When Al substituting for Sn in SnTe2 (P63mc) (1 in 8) is calculated with optB86b-vdW (remark: doubtful: it includes the strain energy of another functional's geometry), the substitution energy is -0.49 eV. We ran r2SCAN+rVV10 on TlZnSbCl6 (P312) and found that its electric field gradient (EFG) Vzz at thallium nuclei is -3.54 ×10²¹ V/m², its EFG asymmetry parameter η at the Tl site is 0.00, its electric field gradient (EFG) Vzz at zinc nuclei is -0.29 ×10²¹ V/m², its EFG asymmetry parameter η at the Zn site is 0.00, its Zn quadrupolar coupling constant CQ (absolute value) is 0.869 MHz and its highest ν_NQR(Zn) is 0.261 MHz. We ran r2SCAN on Ba2Si3 (Cmcm) and found that its mean imaginary part of the interband dielectric function from 800 to 2500 nm is 24. We ran r2SCAN on Cu4ZrTe4 (I-42m, #121) and found that its lowest q = 0 optical phonon frequency ν_opt (minus sign if imaginary) is 62.96 cm⁻¹. We ran r2SCAN + spin-orbit coupling on SrVP (P4/nmm, #129) and found that its orbital contribution to the V magnetic moment with spins oriented along the c axis is -0.015 Bohr magnetons and its orbital contribution to the V magnetic moment with spins oriented along the a axis is -0.013 Bohr magnetons. We ran r2SCAN+rVV10 on Pa(HPO3)2 (P-3m1) and found that its E_hull is 0.0 meV/atom, its cohesive energy (E_coh) is 5.58 eV/atom, its ρ is 4.31 g/cc and its ΔHf (incl. SOC) is -2.330 eV/atom. We ran r2SCAN+rVV10 on the (0001) surface of W2MoSe2S4 (P-6m2) (ending in S over W, S and Se, from the bulk band edges) and found that its surface electron affinity (EA) is 4.23 eV. When NaCl-type CeAs is calculated with r2SCAN (remark: the magnetic order is undecided), the net magnetization is 0.00 μB/atom. We ran r2SCAN+rVV10 shifted to the HSE06 gap on FrHS3 (P21, #4) and found that its RI (long-wavelength limit) is 1.96, its electronic part of the relative permittivity (εel) is 3.85, its RI at 589 nm is 2.04, its long-wavelength refractive-index anisotropy is 0.143, its birefringence (λ = 589 nm) is 0.171 and its νd is 15. We ran r2SCAN on Ba2Mg3Zn6 (Cmmm, #65) and found that its DOS at EF is 0.58 per eV per atom. When a 2D sheet of AlAsSiS (P3m1, #156) (3L) is calculated with r2SCAN+D3(BJ) (remark: doubtful), the surface ionization potential (IP) is 6.00 eV. When RbLi5H4At2 (C222, #21) is calculated with PBEsol, the CBM effective mass is 0.76 m_e. When β-TeO3 (for T = 300 K) is calculated with r2SCAN, the κL,a is 51 W/(m K), the lattice thermal conductivity along the b axis is 51 W/(m K) and the lattice part of the thermal conductivity along c is 79 W/(m K). When Cs3Rb(SeO3)2 (P-3m1, #164) is calculated with r2SCAN + spin-orbit coupling, the energy separation of the spin-split valence bands is 0.00 meV, the linear spin-splitting coefficient for holes is 0.00 eV Å, the conduction band spin-splitting energy is 0.00 meV and the spin-splitting parameter α of the conduction band is 0.00 eV Å. When NiO2 (R-3m, #166) is calculated with r2SCAN+U+rVV10, the mh* (ab plane) is 2.8 m_e and the mh* along c is 5.5 m_e. We ran r2SCAN on Ti4MnRh5 (P4/mmm, #123) and found that its plasma energy is 4.26 eV, its rms Fermi velocity ⟨v_F²⟩^(1/2) is 3.48 ×10⁵ m/s, its ρλ is 9.83 ×10⁻¹⁶ Ω m², its smallest intraband plasma frequency is 2.17 eV, its largest principal plasma frequency is 4.98 eV and its electrical resistivity times electron mean free path (ρ·λ) for transport along the best axis is 7.19 ×10⁻¹⁶ Ω m². We ran r2SCAN on Ag2GeS3 (Cc, #9) and found that its maximum thickness-shear electromechanical coupling coefficient k² is 9.1 %, its largest effective transverse piezoelectric coefficient of a clamped film is 0.51 C m⁻² and its maximum energy harvesting figure of merit is 2.8 GPa. When Y2RuGe2 (C2/m, #12) is calculated with r2SCAN, the electric field gradient (EFG) Vzz at ruthenium nuclei is 5.27 ×10²¹ V/m², the EFG asymmetry parameter η at the Ru site is 0.82, the Ru quadrupolar coupling constant CQ (absolute value) is 58.6 MHz and the highest ν_NQR(Ru) is 16.0 MHz. We ran r2SCAN on HfTiInC (P63mc, #186) and found that its mean imaginary part of the interband dielectric function from 800 to 2500 nm is 23. We ran r2SCAN on CuMnSe2 (P-4m2, #115) and found that its ε′(633 nm) is 2.6 and its ε″(633 nm) is 0.73. We ran r2SCAN on PdInIrO6 (P-31c, #163) and found that its fractional change in magnetic moment per fractional change in volume is 0.36 and its bulk modulus is 167 GPa. We ran r2SCAN+rVV10 on BaPdThSe3 (Cmcm, #63) and found that its Th quadrupolar coupling constant CQ (absolute value) is 957 MHz and its highest ν_NQR(Th) is 279 MHz. We ran r2SCAN on Au2CdIn (Pm) and found that its compression modulus is 79 GPa. When CsZnScS3 (Cmcm, #63) is calculated with r2SCAN+rVV10, the CBM effective mass is 1.10 m_e.